First-principles data

Cd₂Os(CN)₆ in P3̄1m; r2SCAN; net moment per formula unit 0.00 μB
LiBaLuS₃ in Cmcm; r2SCAN; net moment per formula unit 0.00 μB
HgTi₃N₂ in P6₃/mmc; r2SCAN; net moment per formula unit 0.00 μB
Fe₅Ir in C2/m; r2SCAN (remark: another spin order may be lower); net moment per formula unit 14.58 μB